{"compound": "Ba3Pd7Ge4", "space_group": "C2/m", "method": "r2SCAN", "⟨q_Bader⟩(Ba) [e]": 1.27, "⟨q_Bader⟩(Pd) [e]": -0.50, "⟨q_Bader⟩(Ge) [e]": -0.08}
{"compound": "C2H10CeCl3O3", "space_group": "No. 2", "method": "r²SCAN+rVV10", "⟨q_Bader⟩(Ce) [e]": 2.19, "⟨q_Bader⟩(H) [e]": 0.28, "⟨q_Bader⟩(C) [e]": 0.44, "⟨q_Bader⟩(O) [e]": -1.21, "⟨q_Bader⟩(Cl) [e]": -0.73}
{"compound": "Y2ScAlS6", "space_group": "No. 146", "method": "r2SCAN", "⟨q_Bader⟩(Y) [e]": 2.07, "⟨q_Bader⟩(Sc) [e]": 1.88, "⟨q_Bader⟩(Al) [e]": 2.36, "⟨q_Bader⟩(S) [e]": -1.40}
{"compound": "Yb2Zr4O11", "space_group": "No. 8", "method": "r2SCAN", "⟨q_Bader⟩(Yb) [e]": 2.17, "⟨q_Bader⟩(Zr) [e]": 2.68, "⟨q_Bader⟩(O) [e]": -1.37}